Within r2SCAN, PaTcPO in P4/nmm is found to have a shortest Tc–P bond length of 2.34 Å and a shortest Pa–O bond length of 2.38 Å. Within r2SCAN, C4 Cl2 Cs2 N4 Pt1 in C2/c is found to have a shortest C–N bond length of 1.16 Å, a shortest Pt–C bond length of 2.00 Å, a shortest Pt–Cl bond length of 2.36 Å and a shortest Cs–N bond length of 3.14 Å. Within r2SCAN, O6 Sc2 Se1 in P321 is found to have a shortest Se–O bond length of 1.79 Å and a shortest Sc–O bond length of 2.05 Å. S1 Sn1 Y2 in R-3m was studied in r2SCAN, where its shortest Y–S bond length equals 2.88 Å and its shortest Y–Sn bond length equals 3.02 Å. Within r2SCAN, Sr3Ag4In7 in C2/m is found to have a shortest Ag–In bond length of 2.83 Å and a shortest Sr–Ag bond length of 3.37 Å. I6 Li2 O18 Pd1 in P3 was studied in r2SCAN, where its shortest I–O bond length equals 1.79 Å, its shortest Pd–O bond length equals 1.99 Å and its shortest Li–O bond length equals 2.11 Å. Within r2SCAN, TaNbO4 in P2/c is found to have a shortest Ta–O bond length of 1.90 Å and a shortest Nb–O bond length of 2.07 Å. Within r2SCAN+rVV10, C14H20Co3N22O10 in P-1 is found to have a shortest Co–O bond length of 2.06 Å. Within r2SCAN, Cu1 La2 Ni3 Sb4 in P-4m2 is found to have a shortest Ni–Sb bond length of 2.53 Å, a shortest Cu–Sb bond length of 2.61 Å and a shortest La–Ni bond length of 3.31 Å. Within r2SCAN, As1 Ga1 S1 Zn1 in R3m is found to have a shortest Ga–S bond length of 2.35 Å, a shortest Zn–S bond length of 2.40 Å and a shortest Ga–As bond length of 2.41 Å. Within r2SCAN+rVV10, Sb3SeI4Cl3 in P3m1 is found to have a shortest Sb–Cl bond length of 2.69 Å, a shortest Sb–Se bond length of 2.76 Å and a shortest Sb–I bond length of 3.03 Å. Zr4ZnO2 in Cmcm was studied in r2SCAN, where its shortest Zr–O bond length equals 2.20 Å and its shortest Zr–Zn bond length equals 2.69 Å. Within r2SCAN, N1 O1 Ti6 in P-31c is found to have a shortest Ti–N bond length of 2.09 Å and a shortest Ti–O bond length of 2.11 Å. Within r2SCAN+U+rVV10, MnCl2·2H2O in C2/m is found to have a shortest O–H bond length of 0.97 Å, a shortest Mn–O bond length of 2.13 Å and a shortest H–Cl bond length of 2.22 Å. C2 V3 in R-3c was studied in r2SCAN, where its shortest V–C bond length equals 1.99 Å. Within r2SCAN, CaPd3B in Cmcm is found to have a shortest Pd–B bond length of 2.14 Å and a shortest Ca–Pd bond length of 2.95 Å. beta-NH4LiSO4 in Pna21 was studied in r2SCAN, where its shortest N–H bond length equals 1.02 Å, its shortest S–O bond length equals 1.47 Å and its shortest Li–O bond length equals 1.90 Å. Within r2SCAN, Hf1 Si2 in P6222 is found to have a closest Si–Si contact distance of 2.65 Å and a shortest Hf–Si bond length of 2.71 Å. Mo8 Nb3 Ta1 in Immm was studied in r2SCAN, where its closest Mo–Mo contact distance equals 2.73 Å, its shortest Nb–Mo bond length equals 2.79 Å and its shortest Ta–Mo bond length equals 2.79 Å. Within r2SCAN, Ca2NpHfN4 in P2/m is found to have a shortest Hf–N bond length of 2.23 Å, a shortest Np–N bond length of 2.34 Å and a shortest Ca–N bond length of 2.49 Å. Ag3 In1 Zn2 in Pmmn was studied in r2SCAN, where its shortest Ag–Zn bond length equals 2.76 Å and its shortest Ag–In bond length equals 2.87 Å. Within r2SCAN, Hf2 In3 N3 Ti4 in C2/c is found to have a shortest Ti–N bond length of 2.11 Å, a shortest Hf–N bond length of 2.20 Å and a shortest Hf–In bond length of 3.01 Å. Pd3InO6 in Cmmm was studied in r2SCAN, where its shortest Pd–O bond length equals 1.96 Å and its shortest In–O bond length equals 2.23 Å. Within r2SCAN, Al1 C1 Hf3 in Cmcm is found to have a shortest Hf–C bond length of 2.26 Å and a shortest Hf–Al bond length of 2.88 Å. As2 S2 Se1 in R-3m was studied in r2SCAN+rVV10, where its shortest As–S bond length equals 2.50 Å and its shortest As–Se bond length equals 2.78 Å. Within r2SCAN, Au2 Mg1 Sn1 Sr1 in I-4m2 is found to have a closest Au–Au contact distance of 2.75 Å, a shortest Au–Sn bond length of 2.78 Å, a shortest Mg–Au bond length of 2.78 Å and a shortest Sr–Au bond length of 3.45 Å. Within r2SCAN, Au6 Ba12 Pd1 in R-3 is found to have a shortest Ba–Pd bond length of 3.13 Å and a shortest Ba–Au bond length of 3.22 Å. Au5 Ca6 in Immm was studied in r2SCAN, where its shortest Ca–Au bond length equals 3.10 Å. La2 P2 Y1 in P4/mbm was studied in r2SCAN+rVV10, where its shortest La–P bond length equals 2.95 Å and its shortest Y–P bond length equals 2.95 Å. Within r2SCAN, Co1 Cr1 P2 in P21/m is found to have a shortest Co–P bond length of 2.26 Å and a shortest Cr–P bond length of 2.39 Å. Within r2SCAN+rVV10, Au1 Hf1 Te3 Tl1 in P21/m is found to have a shortest Au–Te bond length of 2.71 Å, a shortest Hf–Te bond length of 2.82 Å and a shortest Tl–Te bond length of 3.39 Å. Within r2SCAN+rVV10, SrAlSb2 in C2/c is found to have a shortest Al–Sb bond length of 2.61 Å and a shortest Sr–Sb bond length of 3.16 Å.